Simulation summary

formula  symmetry  functional  remark  result
SnHg3Se3Te  Pm  rev-vdW-DF2  -  volume of the conventional unit cell 236.1 Å³; number of atoms in the cell 8
TiNb$_2$  Cmcm  SevenNet-0 (machine-learned potential)  doubtful: it relaxed to a cell whose proportions differ from the given one's by over 8%  volume of the unit cell 213.8 Å³; number of atoms in the cell 12; volume per atom 17.82 Å³
silver indium ditelluride (AgInTe$_2$)  I$\bar{4}$2d  PBEsol+D3(BJ)  -  unit-cell volume (16 atoms) 508.9 Å³; volume per atom 31.80 Å³
MoFeCoSi  F$\bar{4}$3m  HSE06  -  cell volume V 193.1 Å³; number of atoms in the cell 16; volume per atom 12.07 Å³
SrGa$_2$(SeO$_3$)$_4$  P$\bar{1}$  HSE06  -  unit cell volume 529.7 Å³; number of atoms in the cell 38
Au$_2$P$_2$Se$_3$O  Cm  rVV10  -  cell volume 365.6 Å³; number of atoms in the cell 16
HfAl2  P6/mmm  LDA  -  unit cell volume 50.41 Å³; number of formula units Z 1
TaNbRe$_2$  P2/m  PET-MAD-S 1.6 (machine-learned potential)  -  unit cell volume 64.47 Å³; number of atoms in the cell 4
In$_2$Ag$_3$Sn$_2$  C2/m  PET-MAD-S 1.6 (machine-learned potential)  doubtful  conventional cell volume 309.9 Å³; number of formula units Z 2
Y$_4$Cu$_2$ZnGa  R$\bar{3}$m  HSEsol  -  cell volume (hexagonal axes) 518.1 Å³; number of formula units Z 3; volume per atom 21.59 Å³
Tl$_2$SnS$_3$  C2/m  PBE+D3  D3 may have made this false  unit cell volume (24 atoms) 674.6 Å³; volume per atom 28.11 Å³
Li$_3$TlGa$_2$O$_6$  Cmc2$_1$  r2SCAN+rVV10  -  conventional cell volume 537.6 Å³; number of atoms in the cell 48
Cs$_4$PtCN$_2$  C2/m  r²SCAN  -  unit cell volume 572.6 Å³; number of formula units Z 2
Bi$_7$AsSe$_4$  P3m1  PBE+D3(BJ)  -  unit cell volume (Z = 1) 348.3 Å³
indium(II) telluride (InTe)  C2/m  LDA  -  volume of the unit cell 235.2 Å³; number of atoms in the cell 8
InZrS$_2$  P$\bar{3}$m1  r²SCAN  -  unit cell volume (4 atoms) 93.40 Å³; volume per atom 23.35 Å³